Calculated properties

* C₃H₇MgNO₇ (P2₁2₁2₁): r2SCAN+rVV10 a-axis hole effective mass 2.0 mₑ, m_h* along b 46 mₑ
* LiMnO₄ (Cmcm): r²SCAN a-axis hole effective mass 1.4 mₑ, m_h* along b 2.9 mₑ, effective mass of holes in the c direction 8.8 mₑ
* NaCrP₂O₇ (P2₁/c): r2SCAN+U [101] hole mass 3.7 mₑ, hole effective mass along a direction 16° from [101̄] 46 mₑ
* Sr₂CoGaO₅ (Cmc2₁): r2SCAN+U a-axis hole effective mass 2.0 mₑ, effective mass of holes in the c direction 27 mₑ
* K₃Bi₂ScS₆ (C2/m): r2SCAN+rVV10 m_h* along b 0.51 mₑ, a-axis hole effective mass 0.56 mₑ
* BaMg(SO4)2 (R-3): r²SCAN hole effective mass m_h* in the (001) plane 3.9 mₑ, effective mass of holes in the c direction 10 mₑ
* C₁₁H₁₂O₅ (P1̄): r2SCAN+rVV10 hole effective mass along a direction 22° from [11̄1] 21 mₑ, hole effective mass at 16° from the normal to the ac plane 28 mₑ, hole effective mass along a direction 14° from [101̄] 49 mₑ
* Cs₄K₂CuSi₂O₈ (P4₂/mnm): r²SCAN effective mass of holes in the c direction 7.3 mₑ
* Sr5Ti5O13 (P-1): r2SCAN+U [11̄1] hole mass 0.57 mₑ, [11̄1̄] hole mass 1.1 mₑ
* C₉H₁₅NO₂ (P1): r2SCAN+rVV10 effective hole mass along a direction tilted 27° from the normal to the b–c plane 4.3 mₑ, hole effective mass along a direction 2° from [101̄] 22 mₑ
* BaYF₆ (P1̄): r²SCAN [101] hole mass 7.0 mₑ
* C₄H₆CuN₃ (I4̄2d): r2SCAN+rVV10 hole effective mass m_h* in the (001) plane 42 mₑ, effective mass of holes in the c direction 3.1 mₑ
* CaPb₂S₃ (Immm): r2SCAN+rVV10 m_h* along b 0.20 mₑ, a-axis hole effective mass 0.38 mₑ, effective mass of holes in the c direction 0.47 mₑ
* Ca₃(AsO₄)₂ (C2/m): r²SCAN hole effective mass along a direction 26° from [101] 1.6 mₑ, m_h* along b 6.8 mₑ, hole effective mass along a direction 5° from [101̄] 19 mₑ
* C₁₁H₁₅N₃O₃ (P1̄): r2SCAN+rVV10 a-axis hole effective mass 4.8 mₑ
* BaAgCuSe₂ (Cmme): r2SCAN+rVV10 m_h* along b 0.41 mₑ, a-axis hole effective mass 0.56 mₑ, effective mass of holes in the c direction 1.6 mₑ